DFT results

When monoclinic KTa2Te4 (C2/m) is calculated with r²SCAN+rVV10, the potassium 3p occupation number per atom is 6.0, the DOS-weighted average of E − EF over occupied K 3p states is -14.73 eV, the tantalum 5d occupation number per atom is 4.1, the DOS-weighted average of E − EF over occupied Ta 5d states is -2.09 eV, the tellurium 5s occupation number per atom is 1.8 and the DOS-weighted average of E − EF over occupied Te 5s states is -11.17 eV.

When orthorhombic Ta3FeN (Cmcm) is calculated with r²SCAN with spin–orbit coupling, the magnetocrystalline anisotropy K is 1.19 MJ/m³ and the magnetocrystalline anisotropy (MCA) is 0.51 meV per magnetic atom.

When Rb3Hg2Br7 (Cmmm) is calculated with r²SCAN+rVV10 shifted to the HSE06 gap, the calculated E_onset − Eg is 1.08 eV, the direct optical absorption onset E_onset at 10 μm⁻¹ is 3.65 eV, the α_dir(589 nm) is 4.9 per μm and the ideal solar cell efficiency for a 0.5 μm thick absorber with direct absorption only is 7.3 %.

We ran r²SCAN on rhombohedral CsBiF6 (R-3) and found that its isochoric specific heat capacity (298 K) is 0.380 kJ/(kg K).

We ran GAM on monoclinic Ta2WMo6 (C2/m) and found that its electronic DOS in a window of about ±0.2 eV centered on the Fermi energy is 0.446 states/eV per atom.

We ran HSE06 on hexagonal Mo4ZnC2P (P-6m2) (on the lattice of Nb4ZnC2P) and found that its electronic DOS in a window of about ±0.2 eV centered on the Fermi energy is 0.384 states/eV per atom.

When triclinic PtGaF6 (P-1) is calculated with r²SCAN shifted to the HSE06 gap, the n(0) is 1.68, the optical dielectric constant is 2.82, the RI at 589 nm is 1.71, the Δn(λ → ∞) is 0.048, the birefringence at 589 nm is 0.055 and the constringence is 26.

When monoclinic AgHg(SO4)2 (C2/m) is calculated with HSE06, the calculated minimum direct energy gap is 1.78 eV and the bandgap calculated with spin–orbit coupling (SOC) is 1.67 eV.